When RuGe2 in C2/m is calculated with ab initio molecular dynamics (r2SCAN, at a learned potential's melting point), the AIMD enthalpy change on melting is 76.5 kJ/mol, the volume change on melting is 9.4 %, the volume of the solid at the calculated melting point from ab initio molecular dynamics is 16.27 Å3/atom, the mass density of the liquid phase from first-principles molecular dynamics at the computed melting point is 7.66 g/cm3, the average atomic diffusion coefficient in the melt at the calculated melting point (AIMD) is 0.7 10⁻⁵ cm²/s and the AIMD density of states at the Fermi level of the liquid at the calculated melting point is 0.50 per eV and atom.

When Al7CuZr4 in R-3m (temperature: melting, phases: both) is calculated with ab initio molecular dynamics (r2SCAN, at a learned potential's melting point), the AIMD enthalpy change on melting is 406 kJ/mol, the AIMD relative volume change upon melting is 8.2 %, the mass density of the liquid phase from first-principles molecular dynamics at the computed melting point is 4.28 g/cm3, the average atomic diffusion coefficient in the melt at the calculated melting point (AIMD) is 1.7 10⁻⁵ cm²/s, the AIMD density of states at the Fermi level of the liquid at the calculated melting point is 0.63 per eV and atom and the volume of the solid at the calculated melting point from ab initio molecular dynamics is 18.45 Å3/atom.

We ran ab initio molecular dynamics (r2SCAN, at a learned potential's melting point) on BiCaPd in Pnma and found that its AIMD enthalpy change on melting is 56.4 kJ/mol, its volume change on melting is 6.9 %, its volume of the solid at the calculated melting point from ab initio molecular dynamics is 26.25 Å3/atom, its mass density of the liquid phase from first-principles molecular dynamics at the computed melting point is 7.01 g/cm3, its average atomic diffusion coefficient in the melt at the calculated melting point (AIMD) is 1.3 10⁻⁵ cm²/s and its AIMD density of states at the Fermi level of the liquid at the calculated melting point is 0.42 per eV and atom.

When MgAu3Al5 in Imm2 (temperature: melting, phases: both) is calculated with ab initio molecular dynamics (r2SCAN, at a learned potential's melting point), the AIMD enthalpy change on melting is 224.1 kJ/mol, the volume change on melting is 0.20 %, the mass density of the liquid phase from first-principles molecular dynamics at the computed melting point is 7.13 g/cm3, the AIMD density of states at the Fermi level of the liquid at the calculated melting point is 0.34 per eV and atom and the volume of the solid at the calculated melting point from ab initio molecular dynamics is 19.39 Å3/atom.